First-principles data

compound & symmetry & method & result \\
\hline
Y3Lu3Ta2O14 & C2 & r2SCAN & volume of the conventional unit cell 575.3 Å³; number of atoms in the cell 44 \\
YNb & R$\bar{3}$m, #166 & PBE & volume of the conventional unit cell (hexagonal axes) 140.4 Å³; number of atoms in the cell 6 \\
ScGa$_{4}$AlSb$_{6}$ & P3m1, #156 & HISS+SOC & volume of the conventional unit cell 355.5 Å³; number of formula units Z 1 \\
HgCdF$_{2}$ & R$\bar{3}$m, #166 & r2SCAN+rVV10 & volume of the conventional unit cell (hexagonal axes) 252.1 Å³; number of formula units Z 3 \\
PdAg3 & P63/mmc & vdW-DF2 & volume of the conventional unit cell (Z = 2) 153.2 Å³ \\
Zr$_{3}$Cu$_{4}$Si$_{6}$ & I4/mmm, #139 & PBE & volume of the conventional unit cell (26 atoms) 393.9 Å³ \\
B2SbAs & Cm & HSE06 & volume of the conventional unit cell (24 atoms) 375.9 Å³ \\
KAcTe$_{2}$ & R$\bar{3}$m, #166 & HISS+SOC & volume of the conventional unit cell (hexagonal axes) 499.3 Å³; number of atoms in the cell 12 \\
RaSeS & P4/mmm, #123 & r2SCAN+rVV10 & volume of the conventional unit cell 192.1 Å³; number of atoms in the cell 6; volume per atom 32.01 Å³ \\
Ba$_{2}$HgS$_{2}$Br$_{2}$ & C2/m, #12 & HSE06 & volume of the conventional unit cell (14 atoms) 553.0 Å³ \\
Cs3Au2I & C2/c & HSE06 & volume of the conventional unit cell 1317 Å³; number of atoms in the cell 24; volume per atom 54.89 Å³ \\
V$_{2}$NbSi$_{2}$ & P4/mbm, #127 & PBEsol & volume of the conventional unit cell (10 atoms) 137.7 Å³; volume per atom 13.77 Å³ \\
Pb2TiVO6 & I4mm & r2SCAN+U & volume of the conventional unit cell 269.8 Å³; number of formula units Z 2 \\
ZrTiS$_{4}$ & C2/m, #12 & rev-vdW-DF2 & volume of the conventional unit cell 247.3 Å³; number of formula units Z 2 \\
orthorhombic Ba$_{2}$SiO$_{4}$ & - & optB88-vdW & volume of the conventional unit cell (28 atoms) 448.8 Å³ \\
Sr$_{3}$Hf$_{2}$ZrO$_{9}$ & P4/mmm, #123 & SevenNet-l3i5 (machine-learned potential) & volume of the conventional unit cell (Z = 1) 215.9 Å³ \\
ZnSiP2 & P3m1 & r2SCAN & volume of the conventional unit cell 76.30 Å³; number of formula units Z 1 \\
KNbTe$_{2}$ & P6$_{3}$/mmc, #194 & r2SCAN & volume of the conventional unit cell 227.4 Å³; number of atoms in the cell 8 \\
NdAu2In4 & Pnma, No. 62 & r2SCAN & volume of the conventional unit cell 645.7 Å³; number of formula units Z 4 \\
AgLa$_{2}$C$_{3}$O$_{9}$F & P$\bar{6}$m2, #187 & r2SCAN+D3(BJ) & volume of the conventional unit cell (Z = 1) 196.7 Å³ \\
CH$_{2}$O$_{2}$F$_{2}$·HF & P$\bar{1}$, #2 & r2SCAN+rVV10 & volume of the conventional unit cell 173.0 Å³; number of formula units Z 2 \\
Ca2Ir2Cu & C2/c & r2SCAN & volume of the conventional unit cell 400.2 Å³; number of formula units Z 4 \\
Al$_{4}$AsSb$_{3}$ & Cmmm, #65 & PBEsol & volume of the conventional unit cell 329.8 Å³; number of formula units Z 2 \\
Ca2Rh5B4 & Fmmm & r2SCAN & volume of the conventional unit cell (44 atoms) 598.8 Å³ \\